{"formula": "Mo2CrSi2", "sg": "P4/mbm", "case": "double counting: fixed, bands: r2scan, kelvin: 600", "xc": "r2SCAN+DMFT at 600 K with a fixed double counting", "magnetic-ion contribution to the states at the poorer edge of the DMFT gap (0 if there is no gap or a wide band sets it) [%]": 0.00}
{"formula": "Ho2CuO4", "sg": "I4/mmm", "xc": "r²SCAN", "remark": "4f moments left out", "magnetic moment [μB/atom]": 0.00}